{"compound": "CaScAl2", "space_group": "P4/mmm", "method": "r2SCAN meta-GGA", "mean Bader basin volume (Ca) [Å³]": 14.8, "mean Bader basin volume (Sc) [Å³]": 12.9, "mean Bader basin volume (Al) [Å³]": 30.3}
{"compound": "C38H30Cl2O2P2Ru", "space_group": "P-1", "method": "r2SCAN+rVV10 shifted to the HSE06 gap", "onset of direct absorption at 1 per μm [eV]": 4.36, "computed onset above band gap [eV]": 0.44, "onset of direct absorption at 10 per μm [eV]": 4.41, "direct absorption at 589 nm [per μm]": 0.00, "efficiency of an ideal solar cell 0.5 μm thick by direct absorption [%]": 0.0}
{"compound": "Mg2Zn3STe4", "space_group": "R3m", "system": "+1% biaxial strain in the (11-20) plane", "method": "DFT (PBEsol)", "energy relative to the unstrained cell [meV/atom]": 1.493, "mean in-plane stress, positive in tension [GPa]": 0.857}
{"compound": "MgZn2Te3", "space_group": "Cc", "system": "interstitial H, in the growth that favours it most", "method": "r2SCAN+rVV10 with HSE06 band edges", "formation energy with Fermi level at valence band top (charge +1) [eV]": 1.00, "formation energy with Fermi level at valence band top (charge 0) [eV]": 2.61, "formation energy with Fermi level at valence band top (charge -1) [eV]": 3.11}